AlNiO$_3$ in R$\bar{3}$, rhombohedral / PET-OMat-S (machine-learned potential) / cell volume V (hexagonal axes, Z = 6): 279.2 Å³
Co$_3$NiSi$_8$ in C2/m, monoclinic / SevenNet-0 (machine-learned potential) / cell volume V: 311.5 Å³ / number of atoms in the cell: 24
arsenopyrite-type FeSSb / PBE / cell volume V: 204.7 Å³ / number of atoms in the cell: 12 / volume per atom: 17.06 Å³
Y4GaTe3 in P2/c / r2SCAN / cell volume V (Z = 2): 462.2 Å³
Na$_3$O$_8$PtSc$_3$ in R$\bar{3}$m, rhombohedral / r2SCAN / cell volume V (hexagonal axes, Z = 3): 551.7 Å³
GeLaPt in I4$_1$md, tetragonal / r2SCAN+rVV10 / cell volume V (12 atoms): 273.4 Å³
AgAl$_8$ in I4/mmm, tetragonal / PET-OMAD-S (machine-learned potential) / cell volume V: 292.9 Å³ / number of formula units Z: 2
IrPt$_3$Sr$_2$Tl$_4$ in P$\bar{4}$m2, tetragonal / PBEsol / cell volume V: 233.2 Å³ / number of atoms in the cell: 10 / volume per atom: 23.32 Å³
In2SeS in Pmn21 / r2SCAN+rVV10 / cell volume V: 201.9 Å³ / number of atoms in the cell: 8
Ti2VC2N in I4mm / PBEsol / cell volume V (Z = 2): 111.7 Å³
C$_4$HfTa$_3$ in Pm$\bar{3}$m, cubic / rSCAN / cell volume V: 90.88 Å³ / number of atoms in the cell: 8
AlCuHg$_2$S$_4$ in I$\bar{4}$2m, tetragonal / HSE06 / cell volume V: 353.2 Å³ / number of formula units Z: 2
As$_{16}$Sr$_9$Te$_9$ in Pmn2$_1$, orthorhombic / r2SCAN+rVV10 / cell volume V (Z = 2): 2085 Å³
CNTi$_3$W in C2, monoclinic / r2SCAN / cell volume V (Z = 2): 153.0 Å³
perovskite O$_3$TiY in Pnma, orthorhombic / revTPSS / cell volume V (20 atoms): 230.4 Å³ / volume per atom: 11.52 Å³
O$_4$TiW in Cmmm, orthorhombic / r2SCAN+U / cell volume V (Z = 2): 132.6 Å³ / volume per atom: 11.05 Å³
wurtzite AlSb in P63mc / PBEsol / cell volume V (4 atoms): 117.3 Å³ / volume per atom: 29.32 Å³
HfPoS in Pnma, orthorhombic / r2SCAN / cell volume V: 353.8 Å³ / number of atoms in the cell: 12
Bi$_2$SbSe$_3$ in P3m1, trigonal / PBE+D3(BJ) / cell volume V: 340.0 Å³ / number of formula units Z: 2
AlMn$_2$V in Pm$\bar{3}$m, cubic / PBE (remark: doubtful) / cell volume V: 197.4 Å³ / number of atoms in the cell: 16
MoNb$_2$Zr in P4/mmm, tetragonal / r2SCAN / cell volume V (Z = 1): 74.11 Å³
AlAs$_2$In$_2$N in P3m1, trigonal / r2SCAN / cell volume V (Z = 1): 130.9 Å³
GaN$_7$Sc$_5$Y in Cm, monoclinic / PBEsol / cell volume V: 321.1 Å³ / number of formula units Z: 2
Cl$_6$Cs$_2$Ti in Fm$\bar{3}$m, cubic / PBEsol / cell volume V: 1048 Å³ / number of formula units Z: 4
RbCrF5 in Pmc21 / r2SCAN+U / cell volume V: 430.1 Å³ / number of atoms in the cell: 28
Pd$_5$Pt$_4$Zn$_4$ in I4/m, tetragonal / PBEsol / cell volume V (26 atoms): 369.6 Å³
AlO$_4$V in Cmcm, orthorhombic / SevenNet-0+D3(BJ) (machine-learned potential) / cell volume V: 264.4 Å³ / number of formula units Z: 4
AgAl7 in Fmmm / LDA / cell volume V (Z = 4): 509.3 Å³
Pt$_3$Rh in Pm$\bar{3}$m, cubic / PET-OMAD-S (machine-learned potential) / cell volume V (4 atoms): 58.44 Å³ / volume per atom: 14.61 Å³
NbScY$_2$ in Pmm2, orthorhombic / PET-OMat-S (machine-learned potential) / cell volume V: 103.3 Å³ / number of atoms in the cell: 4
Se$_4$Zr$_3$ in C2/m, monoclinic / r2SCAN / cell volume V (14 atoms): 319.7 Å³
Al$_9$Nb$_2$Ta in C2/m, monoclinic / MACE-MPA-0 (machine-learned potential) / cell volume V: 369.2 Å³ / number of formula units Z: 2